Q: What does r²SCAN, against HSE06's band edges give for an interstitial H atom in dibarium trisilicate [P2_1, no. 4]?
A: The donor CTL below the CB minimum is 2.09 eV, the min(E_T − E_V, E_C − E_T) for the deepest defect level is 2.09 eV, the energy of the defect's acceptor level (E_VBM = 0) is 4.19 eV and the defect formation energy of the +1 hydrogen interstitial at the valence band edge with respect to gaseous H2 is -2.20 eV.

Task: estimate the r²SCAN, against HSE06's band edges result for Mn replacing Ti in Ca2TiO4 [Pbca, no. 61].
Answer: donor CTL below the CB minimum 3.23 eV and energy of the defect's acceptor level (E_VBM = 0) 3.35 eV

Task: estimate the r²SCAN, against HSE06's band edges result for Cr replacing As in AsIO5 [Cc, no. 9].
Answer: donor CTL below the CB minimum 1.78 eV, energy of the defect's acceptor level (E_VBM = 0) 2.14 eV and min(E_T − E_V, E_C − E_T) for the deepest defect level 1.78 eV

Q: What does r²SCAN, against HSE06's band edges give for Fe replacing Ge in K2NiF4-type dicalcium germanate?
A: The donor CTL below the CB minimum is 3.57 eV, the energy of the defect's acceptor level (E_VBM = 0) is 2.03 eV and the min(E_T − E_V, E_C − E_T) for the deepest defect level is 2.03 eV.

Q: What does r²SCAN, against HSE06's band edges give for Ni replacing Cu in RbCu3Te2 [P-3m1, no. 164]?
A: The donor CTL below the CB minimum is 1.74 eV, the dopant acceptor level above the VBM is 1.47 eV and the min(E_T − E_V, E_C − E_T) for the deepest defect level is 0.65 eV.

Q: What does r²SCAN, against HSE06's band edges give for an interstitial Na atom in dimagnesium silicate [Fd-3m, no. 227]?
A: The donor CTL below the CB minimum is 1.23 eV and the min(E_T − E_V, E_C − E_T) for the deepest defect level is 1.23 eV.

Task: estimate the r²SCAN+rVV10, against HSE06's band edges result for an interstitial H atom in Sc2CF2 [P-3m1, no. 164].
Answer: donor CTL below the CB minimum 0.30 eV, energy of the defect's acceptor level (E_VBM = 0) 1.56 eV, min(E_T − E_V, E_C − E_T) for the deepest defect level 0.30 eV and E_f(H_i⁺, E_F = E_VBM) -0.06 eV

Q: What does r²SCAN, against HSE06's band edges give for an interstitial As atom in coesite (silicon(IV) oxide)?
A: The donor CTL below the CB minimum is 4.19 eV, the energy of the defect's acceptor level (E_VBM = 0) is 5.12 eV and the min(E_T − E_V, E_C − E_T) for the deepest defect level is 3.52 eV.